{"formula": "Cu11Mn13O32", "sg": "R32", "xc": "r²SCAN+U", "calculated bandgap [eV]": 0.36}
{"formula": "VCoGe", "sg": "F-43m", "xc": "DFT (r2SCAN)", "shear modulus of elasticity [GPa]": 100, "Young modulus [GPa]": 256}
{"formula": "ordered LaSb0.25As0.75", "sg": "Pmmm", "xc": "r²SCAN+rVV10", "color coordinate L*": 64, "a* (CIELAB colour)": 3, "b*": -3, "CIELAB chroma C*": 4}
{"formula": "Cs3ZnH5", "sg": "I4/mcm", "case": "potassium-for-cesium substitution (KCs), Wyck. 8h, x/a = 0.18, y/b = 0.68, z/c = 0, μ_i fixed by equilibrium with the decomposition phases", "xc": "r²SCAN with HSE06 band edges", "formation energy at the VBM for charge state +2 [eV]": -1.58, "formation energy at the VBM for charge state +1 [eV]": 0.02, "formation energy at the VBM for charge state 0 [eV]": 0.19, "formation energy at the VBM for charge state -1 [eV]": 4.13, "formation energy at the VBM for charge state -2 [eV]": 8.34}